Q: What does PET-OMAD-S (machine-learned potential) give for MgHgSeTe in Pmm2?
A: The unit-cell volume (4 atoms) is 122.3 Å³ and the volume per atom is 30.56 Å³.

Task: estimate the PET-MAD-S 1.6 (machine-learned potential) result for Pt₃Ag₂ in P3̄m1.
Answer: unit cell volume (5 atoms) 79.96 Å³ and volume per atom 15.99 Å³

Q: What does PET-OMat-S (machine-learned potential) give for Zr3SiO4 in Imm2?
A: The cell volume (16 atoms) is 203.2 Å³.

Q: What does r2SCAN give for Ti4AlC2Se in P-6m2?
A: The unit cell volume (8 atoms) is 109.5 Å³.

Task: estimate the r2SCAN+rVV10 result for barium hexafluoroantimonate in P1̄.
Answer: unit-cell volume 207.9 Å³ and number of formula units Z 1

Task: estimate the r2SCAN result for Li₂RhCu in P6̄m2.
Answer: unit cell volume (4 atoms) 51.64 Å³

Q: What does MACE-MPA-0 (machine-learned potential) give for scandium tantalate in Cmmm?
A: The volume of the unit cell (Z = 2) is 146.0 Å³.

Task: estimate the r2SCAN+rVV10 result for Ni₂BiS in Pmma.
Answer: volume of the unit cell (8 atoms) 140.4 Å³

Task: estimate the PBEsol result for InScAl₂O₆ in I4̄2m.
Answer: unit cell volume 192.2 Å³, number of formula units Z 2 and volume per atom 9.608 Å³

Q: What does r2SCAN+rVV10 give for La₂NiSnS₆ in Cc?
A: The volume of the unit cell is 1694 Å³, the number of atoms in the cell is 80 and the volume per atom is 21.18 Å³.

Q: What does SevenNet-l3i5 (machine-learned potential) give for BaTaO₃ in Pm3̄m?
A: The volume of the conventional unit cell is 70.47 Å³ and the number of formula units Z is 1.

Task: estimate the PET-MAD-S 1.6 (machine-learned potential) result for Th2SiGe in Pmc21.
Answer: cell volume 193.4 Å³, number of formula units Z 2 and volume per atom 24.17 Å³

Q: What does MACE-MPA-0 (machine-learned potential) give for SrMgO₂ in P3₁21?
A: The unit-cell volume (12 atoms) is 188.9 Å³ and the volume per atom is 15.74 Å³.

Q: What does SCAN give for Hg₃AsS₄Cl in P6₃mc?
A: The volume of the unit cell (18 atoms) is 446.6 Å³.

Q: What does BLYP give for La₃S₄ in I4̄3d?
A: The unit-cell volume is 714.3 Å³ and the number of formula units Z is 4.

Task: estimate the PBE result for YRe₄Si₂ in Cmmm.
Answer: conventional cell volume 233.9 Å³ and number of atoms in the cell 14

Task: estimate the r2SCAN result for KCu₄(PO₄)₃ in P1̄.
Answer: cell volume V 475.2 Å³ and number of atoms in the cell 40

Q: What does rSCAN give for Au in Fm-3m?
A: The volume of the conventional unit cell (4 atoms) is 71.10 Å³.

Task: estimate the r2SCAN+rVV10 result for NiFeAl₂S₅ in Cm.
Answer: volume of the conventional unit cell (144 atoms) 2439 Å³

Task: estimate the r2SCAN+rVV10 result for Li₂YNpCl₈ in P2/m.
Answer: unit cell volume 301.3 Å³ and number of atoms in the cell 12

Task: estimate the HSE06 result for Ba₂Zn₂SeS₃ in Pm.
Answer: cell volume 262.4 Å³ and number of atoms in the cell 8

Task: estimate the r2SCAN+rVV10 result for CaLa2Sb2 in P4/mbm.
Answer: unit cell volume (Z = 2) 322.0 Å³

Q: What does rev-vdW-DF2 give for rocksalt silver chloride in Fm3̄m?
A: The unit-cell volume (Z = 4) is 169.3 Å³.

Task: estimate the r2SCAN+U result for Co₃Ti₃Te₂O₁₆ in Cm.
Answer: unit-cell volume 558.2 Å³ and number of atoms in the cell 48

Task: estimate the HSE12s result for Mg2Sc2Au3Zn in P-4m2.
Answer: conventional cell volume 147.8 Å³, number of atoms in the cell 8 and volume per atom 18.47 Å³

Q: What does HSE06 give for RhCu₆Pt in P6̄m2?
A: The unit cell volume is 101.1 Å³ and the number of atoms in the cell is 8.

Q: What does HSE06+D3(BJ) give for C6H8N3S5Re in P-1?
A: The cell volume (Z = 2) is 624.7 Å³.

Q: What does PBE give for ScNiB2 in Pnma?
A: The cell volume V (Z = 4) is 166.6 Å³.

Q: What does r2SCAN+rVV10 give for RbCu₃O₄ in Cmmm?
A: The volume of the unit cell (16 atoms) is 250.2 Å³ and the volume per atom is 15.64 Å³.

Q: What does PBE give for cubic perovskite CsHgF₃?
A: The unit cell volume (5 atoms) is 102.0 Å³ and the volume per atom is 20.40 Å³.

Task: estimate the PW91 result for Zn₂SSe in P4̄m2.
Answer: unit-cell volume 86.84 Å³ and number of formula units Z 1

Q: What does r2SCAN give for FeCoAl4 in P4/mmm?
A: The unit-cell volume is 92.88 Å³, the number of atoms in the cell is 6 and the volume per atom is 15.48 Å³.